First-principles data

Calculations on a neutral H vacancy in Mg₃NH₃ (Pm3̄m) (56-atom cell) with HSE06@PBE (remark: doubtful) yield a net magnetic moment of the simulation cell (spin only) of 1 Bohr magnetons.
With PBEsol, we obtain for a neutral Sb vacancy (site 2 of 2) in Al2Ga2AsPSb2 (Pm) (32-atom cell) (remark: doubtful) a net magnetic moment of the simulation cell (spin only) of 0.121 Bohr magnetons and a maximum spin magnetic moment on a single atom of 0.022 Bohr magnetons.
Calculations on Hf substituting for Y (site 1 of 2) in Y2GaAlO6 (R3) (1 in 8) with PBEsol yield a net magnetic moment of the simulation cell (spin only) of 1 Bohr magnetons and a maximum spin magnetic moment on a single atom of 0.125 Bohr magnetons.
With PBEsol, we obtain for a Ga-for-Zn substitution (next to 4 S) in Zn₅S₃Se₂ (I4̄m2) (1 in 25) (remark: doubtful: the moment doesn't fit the electron count, so bands are partly filled on this k-mesh) a net magnetic moment of the simulation cell (spin only) of 0.750 Bohr magnetons and a maximum spin magnetic moment on a single atom of 0.148 Bohr magnetons.
Calculations on a neutral Li-on-In antisite defect in chalcopyrite LiInTe₂ (I4̄2d) (32-atom cell) with PBEsol yield a net magnetic moment of the simulation cell (spin only) of 0.011 Bohr magnetons and a maximum spin magnetic moment on a single atom of 0.001 Bohr magnetons.
With r2SCAN, we obtain for a neutral H interstitial in MgCr2O4 (I41/amd) (28-atom cell) a net magnetic moment of the simulation cell (spin only) of 1 Bohr magnetons and a maximum spin magnetic moment on a single atom of 3.482 Bohr magnetons.
Calculations on a F-for-O substitution (site 2 of 3) in Ta₂O₅ (Cmmm) (20% F) with PBEsol (remark: doubtful: the moment doesn't fit the electron count, so bands are partly filled on this k-mesh) yield a net magnetic moment of the simulation cell (spin only) of 0.872 Bohr magnetons and a maximum spin magnetic moment on a single atom of 0.492 Bohr magnetons.
With PBEsol, we obtain for a Zr-for-Nb substitution in NbCoPb (F4̄3m) (1 in 8) (remark: doubtful: the moment doesn't fit the electron count, so bands are partly filled on this k-mesh) a net magnetic moment of the simulation cell (spin only) of 0.569 Bohr magnetons and a maximum spin magnetic moment on a single atom of 0.066 Bohr magnetons.
Calculations on a neutral H vacancy in LuSH (P4/nmm) (24-atom cell) with PBE (remark: doubtful: the moment doesn't fit the electron count, so bands are partly filled on this k-mesh) yield a net magnetic moment of the simulation cell (spin only) of 0.852 Bohr magnetons and a maximum spin magnetic moment on a single atom of 0.028 Bohr magnetons.
With WC, we obtain for a N-for-O substitution (site 1 of 2) in SnSiO₄ (C222₁) (1 in 16) a net magnetic moment of the simulation cell (spin only) of 1 Bohr magnetons and a maximum spin magnetic moment on a single atom of 0.758 Bohr magnetons.
With WC, we obtain for a neutral Al-on-P antisite (site 1 of 3) in Al4P3As (Pm) (32-atom cell) a net magnetic moment of the simulation cell (spin only) of 1.999 Bohr magnetons and a maximum spin magnetic moment on a single atom of 0.576 Bohr magnetons.
Calculations on a neutral Cl vacancy in RbNiCl3 (P63/mmc) (30-atom cell) with r2SCAN (remark: not the ground state) yield a net magnetic moment of the simulation cell (spin only) of 11 Bohr magnetons and a maximum spin magnetic moment on a single atom of 1.575 Bohr magnetons.